Calculated properties

Task: estimate the SevenNet-0 (machine-learned potential) result for orthorhombic CoNiRe4Sn6 in Immm, No. 71.
Answer: unit cell volume (24 atoms) 479.4 Å³

Q: What does OFR2 give for monoclinic AsBi2PSc4 in P2/m, No. 10?
A: The cell volume V (8 atoms) is 180.6 Å³.

Q: What does r2SCAN give for monoclinic GeSi3TiZr in C2, No. 5?
A: The conventional cell volume is 189.4 Å³ and the number of formula units Z is 2.

Task: estimate the r²SCAN+rVV10 result for hexagonal As3O12Pb4Rb in P63, No. 173.
Answer: volume of the unit cell (40 atoms) 656.8 Å³

Task: estimate the r²SCAN+rVV10 result for orthorhombic GaHo2Te in Cmcm, No. 63.
Answer: unit cell volume (Z = 4) 407.2 Å³

Task: estimate the PET-OMat-S (machine-learned potential) result for tetragonal Ir4Pd5 in I4/mmm, No. 139.
Answer: cell volume (18 atoms) 273.2 Å³

Task: estimate the r2SCAN result for La2Rh5Ga4 in Fmmm.
Answer: unit cell volume (44 atoms) 817.5 Å³

Q: What does r2SCAN give for tetragonal Al2Y3 in I4/mcm, No. 140?
A: The volume of the unit cell (Z = 16) is 2123 Å³.

Q: What does r2SCAN give for orthorhombic As3InS6 in Cmc21, No. 36?
A: The unit cell volume is 1031 Å³, the number of atoms in the cell is 40 and the volume per atom is 25.78 Å³.

Task: estimate the PBE result for monoclinic IMgScTe2 in P2/m, No. 10.
Answer: cell volume V 156.4 Å³ and number of atoms in the cell 5

Task: estimate the r2SCAN result for tetragonal BaCd2N4W in I-42m, No. 121.
Answer: unit cell volume (Z = 2) 261.9 Å³ and volume per atom 16.37 Å³

Q: What does PBE give for BaU2Te4 in Cmcm?
A: The cell volume is 1021 Å³, the number of formula units Z is 4 and the volume per atom is 36.46 Å³.